r2SCAN run on RuIr in P-6m2 finished: net magnetic moment μ = 0.00 μB per atom